Computed values

Ga2SrO4 [P21, no. 4]
functional: DFT-r2SCAN
elastic stiffness constant C11: 144 GPa
elastic stiffness constant C12: 68.8 GPa
elastic stiffness constant C13: 50.9 GPa
elastic stiffness constant C22: 121 GPa
elastic stiffness constant C23: 35.4 GPa
elastic stiffness constant C33: 103 GPa

GaAuNi2 [P4/mmm, no. 123], biaxially strained by -1.2% in the (001) plane
functional: HSE12s
average volume per atom: 12.8 Å³ per atom

Pd13Co2Zr5 [P4/m, no. 83]
functional: DFT-r2SCAN
maximum atomic magnetic moment μ_max: 1.14 Bohr magnetons
magnetization: 0.04 T
abs(P(EF)): 70 %
magnetic energy difference ΔE = E_other − EFM (lowest-energy other order): 6 meV per magnetic atom

Zr3GaC2 [P63/mmc], (0001) surface
functional: DFT-r2SCAN
r2SCAN-calculated oxygen adsorption energy ΔE_O: -3.558 eV

Au2SiSe3 [Cc, no. 9]
functional: DFT-PBEsol
remark: doubtful
average high-frequency dielectric constant: 12.73
long-wavelength index of refraction (isotropic average): 3.568

Sc3Cu2AgTeSe5 [P31m, no. 157]
functional: DFT-r2SCAN
average volume per atom: 22.8 Å³ per atom

Ir3Ba2O10 [C2/m, no. 12], (001) slab, terminated by Ba over BaO2
functional: DFT-r2SCAN
E_vac − EF: 3.12 eV

TiNb5 [Cmmm]
functional: DFT-r2SCAN
L* value: 78
a* value: 2
CIELAB b* (+ yellow, − blue): -1
CIELAB chroma: 2

Cr2N [P-31m, no. 162], double counting: fixed, bands: pbesol, kelvin: 600
functional: PBEsol+DMFT at 600 K with a fixed double counting, paramagnetic
band gap of the paramagnetic state from DMFT: 0.0 eV
correlation-induced mass enhancement calculated with DMFT: 2.03
Sommerfeld coefficient γ per formula unit from DMFT: 20.9 mJ/(mol K²)
maximum persistent local moment μ_loc (one Cartesian component, paramagnetic DMFT): 0.89 Bohr magnetons
largest single-axis instantaneous local moment from dynamical mean-field theory: 2.24 Bohr magnetons
observed: Cr2N (P-31m): band gap = 0 eV (metallic, no gap)

Zn2K3RbAs2H2 [Pm, no. 6], uniaxial strain ε = -3.6% along [001]
functional: DFT-PBEsol
remark: without LO-TO splitting
ω_max(Γ): 1288 cm-1

Sn3AlPd4La2 [P-4m2, no. 115]
functional: DFT-r2SCAN
La 5d PDOS at EF (states/eV/La atom): 0.93
La 4f PDOS at EF (states/eV/La atom): 0.088
Pd 4d PDOS at EF (states/eV/Pd atom): 0.27
Al 3p PDOS at EF (states/eV/Al atom): 0.55
Sn 5s PDOS at EF (states/eV/Sn atom): 0.033
Sn 5p PDOS at EF (states/eV/Sn atom): 0.54

NiCoB [Ima2, no. 46], (101) slab
functional: DFT-r2SCAN
specific surface energy: 2.61 J m⁻²

cubic ZrC(100)/trigonal BaMg2Sb2(0001), fit 2
functional: r²SCAN+rVV10 with HSE06 band edges
remark: this method failed a lab check: a barrier's change between two metals on one substrate
ΦBn: 0.122 eV
ΦBp: 1.04 eV

Ga12CoZr4 [Im-3m, no. 229]
functional: DFT-r2SCAN
R(450 nm): 54 %
R(550 nm): 53 %
R(633 nm): 56 %
R(650 nm): 56 %

cubic TiC(100) on h-YInO3(10-10)
functional: r²SCAN+rVV10
shortest film–substrate distance: 1.99 Å
interface dipole: 0.765 eV

Ga2SrBaGe2 [P4mm, no. 99]
functional: SevenNet-0 (machine-learned potential)
average volume per atom: 27.6 Å³ per atom

Fe2SrBaO6 [P4/mmm, no. 123]
functional: r²SCAN+U
normalized volume derivative of the magnetic moment, (V/M)(dM/dV): 0.26
bulk modulus under hydrostatic loading: 157 GPa

Hf3NbPdIn [Pm]
functional: DFT-PBEsol
theoretical density: 12.26 g/cm^3
mean nearest-neighbour (NN) spacing: 2.928 Å
mean nearest-neighbour (NN) distance of niobium for a coordination number of 14: 3.141 Å
mean nearest-neighbour (NN) distance of hafnium for a coordination number of 14: 3.147 Å

K2CdF6 [Fm-3m]
functional: WC
remark: doubtful: a missing or small moment may come from starting with too little spin, or none
calculated bandgap: 0.00 eV

a-Ti0.67Nb0.27Ta0.06O2.165
functional: r²SCAN+rVV10
remark: a learned potential made the glass; this method failed its lab check; its conductivities tend to be low
Allen-Feldman thermal conductivity at 100 K: 0.469 W m⁻¹ K⁻¹
Allen-Feldman thermal conductivity at 150 K: 0.671 W m⁻¹ K⁻¹
Allen-Feldman thermal conductivity at 200 K: 0.818 W m⁻¹ K⁻¹
Allen-Feldman thermal conductivity at 250 K: 0.925 W m⁻¹ K⁻¹
Allen-Feldman thermal conductivity at 400 K: 1.10 W m⁻¹ K⁻¹
Allen-Feldman thermal conductivity at 500 K: 1.16 W m⁻¹ K⁻¹

UCs2I5Cl [I4mm, no. 107]
functional: r²SCAN+U
mean atoms-in-molecules (AIM) charge on Cs: 0.87 e
mean atoms-in-molecules (AIM) charge on U: 2.10 e
mean atoms-in-molecules (AIM) charge on I: -0.63 e
mean atoms-in-molecules (AIM) charge on Cl: -0.68 e

Fr2TeCl6 [Fm-3m, no. 225], biaxially strained by +1.6% in the (110) plane
functional: DFT-HSE06
calculated lowest direct bandgap: 3.740 eV
median photon energy hν for optical transitions: 8.958 eV

a-Ge0.48Sb0.05Te0.18Se0.29
functional: r²SCAN with HSE06's shift
remark: a learned potential made the glass; this method failed a lab check: Tauc gap, between like materials
calculated Tauc optical gap: 0.532 eV

zinc-blende ZnS [F-43m], Na on Zn's site next to a vacancy of Zn
functional: DFT-HSE06
remark: the host may rearrange around Na_Zn–v_Zn(0); Na_Zn–v_Zn can rearrange into a lower defect; shallow levels aren't counted
highest stable charge state q_max: 0 e

Ce2SbO2 [I4/mmm, no. 139]
functional: DFT-r2SCAN
Ce 5d PDOS at EF (states/eV/Ce atom): 0.15
Ce 4f PDOS at EF (states/eV/Ce atom): 2.80
Sb 5s PDOS at EF (states/eV/Sb atom): 0.009
Sb 5p PDOS at EF (states/eV/Sb atom): 0.71
O 2p PDOS at EF (states/eV/O atom): 0.042

NdBC [P212121]
functional: DFT-r2SCAN
average Bader volume per Nd atom: 19.1 Å³
average Bader volume per B atom: 7.8 Å³
average Bader volume per C atom: 17.1 Å³

C15 Ru2La
functional: r²SCAN + spin-orbit coupling
La orbital moment for magnetization along [110]: 0.001 Bohr magnetons

B3As2Sb [I-4m2, no. 119], +4.5% shear deformation between [001] and [110]
functional: DFT-r2SCAN
lowest zone-centre optic mode frequency (negative when imaginary): 139.0 cm-1
average κL at room temperature: 287.5 W m⁻¹ K⁻¹
lattice thermal conductivity κ⊥ (normal to c) at room temperature: 344.3 W m⁻¹ K⁻¹
κl,avg (300 K, no isotope scattering): 355.3 W m⁻¹ K⁻¹

Ti3W2MoB4 [Amm2]
functional: DFT-r2SCAN
NN B–B separation: 1.84 Å
minimum tungsten–boron bond distance d_min: 2.35 Å
minimum titanium–boron bond distance d_min: 2.36 Å
minimum molybdenum–boron bond distance d_min: 2.38 Å

RuCo2Zr6 [Immm, no. 71]
functional: DFT-r2SCAN
imaginary dielectric function ε2 (interband only) at 0.5 eV: 65
imaginary dielectric function ε2 (interband only) at 0.75 eV: 48
imaginary dielectric function ε2 (interband only) at 1 eV: 40
imaginary dielectric function ε2 (interband only) at 1.25 eV: 38
imaginary dielectric function ε2 (interband only) at 1.5 eV: 34
imaginary dielectric function ε2 (interband only) at 2 eV: 30

SrCa2V2O8 [R-3m]
functional: DFT-r2SCAN
electron effective mass m*: 2.80 m₀

tetragonal ZnSnP2(100)/tetragonal AlInP2(001) [zincblende (100)] interface, fit 3
functional: r²SCAN+rVV10 with dielectric-dependent hybrid r²SCAN band edges
remark: not checked against measurements
valence band offset ΔEv (positive if lower in the substrate): 0.40 eV
conduction band offset ΔEc (positive if lower in the substrate): -0.20 eV